Simulation summary

## AuAgBaGeS<sub>4</sub> in C2, monoclinic
r2SCAN and r2SCAN+rVV10 results
max. polar LO freq.: 414 cm⁻¹

## Zr6SnBi in Pm-3
r²SCAN results
mean Bader atomic volume of zirconium: 19.9 Å3
mean Bader atomic volume of tin: 30.6 Å3
mean Bader atomic volume of bismuth: 31.5 Å3

## (021)-oriented orthorhombic Fe<sub>3</sub>B surface in Pnma, orthorhombic
r²SCAN results
surface energy per unit area: 2.7 J/m^2

## NiEuGe in P2<sub>1</sub>/c, monoclinic
r²SCAN results
B<sub>0</sub>: 62 GPa

## AlGaTeO<sub>6</sub> in P4<sub>2</sub>nm, tetragonal
r2SCAN shifted to the HSE06 gap results
real part of the refractive index at 589 nm with the electric field perpendicular to c: 1.89
n<sub>c</sub>(589 nm): 1.97

## Ga8P6AsSb in Amm2, neutral Ga vacancy (next to 1 As, 2 P and 1 Sb), 32-atom cell, from the pure elements
PBEsol+D3(BJ) results
remark: doubtful: it includes the strain energy of another functional's geometry
E<sub>form</sub>: 2.7 eV

## Ti2ReCo in Fm-3m
r²SCAN results
crystal density: 10.03 g/cm3
E<sub>compound</sub> − E<sub>competing</sub> phases: 0 meV atom⁻¹
atomization energy per atom: 5.85 eV atom⁻¹
DOS at E<sub>F</sub>: 0.29 per eV per atom

## BeMgTe<sub>2</sub> in I-42d, tetragonal
r2SCAN+rVV10 results
phonon free energy at 50 K: 39 meV atom⁻¹
phonon free energy at 100 K: 35 meV atom⁻¹
phonon free energy at 200 K: 16 meV atom⁻¹
phonon free energy at 298 K: -13 meV atom⁻¹
phonon free energy at 600 K: -142 meV atom⁻¹
phonon free energy at 1000 K: -371 meV atom⁻¹

## AlIn<sub>4</sub>CuSe<sub>8</sub> in P-42m, tetragonal
r2SCAN+rVV10 results
4p orbital population per Se atom (occupied states): 4.6
centre of gravity of the occupied Se 4p states with respect to the top of the valence band: -3.03 eV

## Ca<sub>3</sub>BN<sub>3</sub>(110) (P4/mmm)/ZnSnF<sub>6</sub>(01-12) (R-3) stack
r2SCAN+rVV10 results
work of separation: 0.645 J/m^2
minimum atom–atom distance between film and substrate: 2.25 Å
potential step due to the interface dipole: -2.97 eV

## B20 OsSi
r²SCAN results
ΔH<sub>f</sub>: -0.4 eV atom⁻¹
experiment: formation enthalpy -65.2 kJ/mol (298 K)

## Cu<sub>2</sub>WS<sub>4</sub>(001) (I-42m)/Si(100) (Fd-3m) stack
r2SCAN+rVV10 with HSE06 band edges results
valence band offset ΔE<sub>v</sub> (positive if lower in Si): -0.663 eV
conduction band offset ΔE<sub>c</sub> (positive if lower in Si): 0.523 eV

## CrTl<sub>5</sub>Br<sub>8</sub> in Cmmm, orthorhombic
r2SCAN+U+rVV10 results
m<sub>e</sub>* (DOS): 9.1 m_0
effective DOS N<sub>c</sub> (T = 300 K): 6.9e+20 per cm³
energy offset of the next same-spin conduction band: 0.02 eV
m<sub>h</sub>: 1.2 m_0
m*<sub>DOS</sub>,h: 2.3 m_0
effective density of states at the valence band edge at room temperature: 9e+19 per cm³

## ordered Sc<sub>4.5</sub>Al<sub>1.5</sub>N in P-3m1, trigonal, +3% (0001) biaxial strain
DFT-LDA results
N(E) within ~0.4 eV of E<sub>F</sub>: 0.819 states/eV per atom

## Pt<sub>2</sub>Ca<sub>2</sub>Ge in C2/c, monoclinic
r²SCAN results
crystal density: 8.58 g/cm3
E<sub>compound</sub> − E<sub>competing</sub> phases: -23 meV atom⁻¹
atomization energy per atom: 4.91 eV atom⁻¹
DOS at E<sub>F</sub>: 0.46 per eV per atom

## cubic perovskite BaSiO<sub>3</sub> in Pm-3m, cubic
rigid-ion Morse (force field) results
lowest zone-centre optic mode frequency (negative when imaginary): -219.4 cm⁻¹

## ordered W<sub>0.5</sub>Mo<sub>0.5</sub>Cr<sub>2</sub> in F-43m, cubic
r²SCAN results
reflectance at a wavelength of 450 nm: 61 %
reflectance at a wavelength of 550 nm: 62 %
reflectance at a wavelength of 633 nm: 62 %
reflectance at a wavelength of 650 nm: 61 %

## ZnBiO<sub>2</sub>Cl in P4mm, tetragonal
r2SCAN+D4 results
mean atomic volume: 18 Å³ per atom

## Al<sub>2</sub>Au<sub>6</sub>Pd in C2/m, monoclinic
r²SCAN results
unscreened plasma energy of the conduction electrons: 6.28 eV
smallest principal Drude plasma energy ħω_p: 5.65 eV
plasmonic quality factor −ε<sub>1</sub>/ε<sub>2</sub> at 633 nm: 0.94
percentage of solar radiation absorbed by an opaque slab: 27 %
T<sub>vis</sub> of a 10 nm film: 34 %
width of the photon-energy range with hyperbolic dispersion: 0.00 eV

## CrLiO<sub>3</sub> in R3c, rhombohedral
r²SCAN results
B<sub>0</sub>: 93 GPa

## UCu<sub>2</sub>Ba<sub>2</sub>Se<sub>5</sub> in C2/m, monoclinic
r2SCAN+rVV10 results
mean Bader atomic volume of barium: 26.6 Å3
mean Bader atomic volume of copper: 14.4 Å3
mean Bader atomic volume of uranium: 20.5 Å3
mean Bader atomic volume of selenium: 31.1 Å3

## GdFeO3-type ZrBaS<sub>3</sub>
r2SCAN and r2SCAN+rVV10 results
optical dielectric constant: 8.26
ionic contribution to the dielectric constant: 53.3
optical index n: 2.87
birefringence: 0.023
normal-incidence reflectance below the band gap: 0.234
optical polarizability: 21.0 Å³ per formula unit

## Be<sub>2</sub>ZnSe<sub>3</sub> in Cc, monoclinic
r²SCAN results
crystal density: 4.69 g/cm3
E<sub>compound</sub> − E<sub>competing</sub> phases: 13 meV atom⁻¹
atomization energy per atom: 3.67 eV atom⁻¹

## PaCr<sub>2</sub>SbO<sub>8</sub> in I-4m2, tetragonal
r2SCAN+U shifted to the HSE06 gap results
calculated E<sub>onset</sub> − E<sub>g</sub>: 0.16 eV
lowest photon energy with direct absorption coefficient α<sub>dir</sub> ≥ 10 μm⁻¹: 2.29 eV
coefficient of direct absorption for 589 nm light: 8.8 per μm
theoretical maximum power conversion efficiency of a 0.5 μm thick solar cell from direct absorption: 25.4 %